First-principles data

At the r²SCAN+rVV10 level, monoclinic CuAcTe2(011) surface (space group P2_1/c) shows a surface energy of 0.45 J/m2.

At the r2SCAN level, V14Ge7C8 (space group P-6m2) shows a net magnetization of 0.00 Bohr magnetons per atom.

At the optB88-vdW level, 3R-NbSe2 (uniaxially strained by -1% along [11-20]) shows a lowest zone-centre optic mode frequency (negative when imaginary) of 126.6 cm^-1.

At the r2SCAN level, cubic Mn4AgSe8 (space group F-43m) (remark: metallic, and in good metals electrons carry most of the heat) shows a bulk-to-shear modulus ratio of 3.06, a longitudinal speed of sound of 3.57 km/s, a shear sound velocity of 1.70 km/s, a mean sound velocity vm of 1.92 km/s, a Debye temperature θD of 202 K and a theoretical minimum κL of 0.49 W/(m K).